WNi4 in I4/m, +2.4% uniaxial strain along [110] | DFT-PBEsol | calculated band gap 0.00 eV
C10H12Cl4MnN2 in P-1 | DFT-HSE06 | calculated least direct gap 3.61 eV
ScVN2 in Fd-3m | DFT-r2SCAN | bulk modulus 240 GPa
ZrSiS (zirconium silicon sulfide) in P4/nmm | r2SCAN with spin–orbit coupling (remark: The undoped crystal's own electrons and holes change the coefficient by 10 μV/K or more up to 10²⁰ per cm³ at 300 K, up to 10²¹ at 600 K and up to 10²¹ at 900 K, and the second set's often at heavier doping and lower temperature too. Those values hang on the overlap, and on giving electrons and holes the same relaxation time. r2SCAN can close a real gap) | undoped conductivity over relaxation time (a, 600 K) 190 ×10¹⁸ per Ω m s | undoped conductivity over relaxation time (a, 900 K) 240 ×10¹⁸ per Ω m s | undoped conductivity over relaxation time (c, 900 K) 30 ×10¹⁸ per Ω m s
gray elemental selenium | r2SCAN+rVV10 | energy of formation 0.00 eV/atom; vs expt.: Se (amorphous, vitreous): formation enthalpy 5 kJ/mol (298 K, relative to gray Se)
Pd8SiSb2 in C2/m | DFT-r2SCAN | electrons per atom (filled shells, Pd 4d) 9.4 | band centre from the Fermi level (filled shells, Pd 4d) -3.14 eV | electrons per atom (filled shells, Si 3p) 2.7 | band centre from the Fermi level (filled shells, Si 3p) -4.37 eV | electrons per atom (filled shells, Sb 5s) 1.5 | band centre from the Fermi level (filled shells, Sb 5s) -10.42 eV
Al2Rb2P2O in C2/m | DFT-r2SCAN | field gradient Vzz (Rb) 2.33 ×10²¹ V/m² | field gradient's asymmetry (Rb) 0.76 | quadrupole coupling size (Rb) 7.52 MHz | highest NQR line (Rb) 4.11 MHz | field gradient Vzz (Al) -1.37 ×10²¹ V/m² | field gradient's asymmetry (Al) 0.51
CeRbSiS4 in P21 | r2SCAN+rVV10 shifted to the HSE06 gap | refractive index at long wavelengths 1.98 | electronic permittivity 3.92 | refractive index at 589 nm 2.02 | birefringence at long wavelengths 0.066 | birefringence at 589 nm 0.075 | Abbe number 34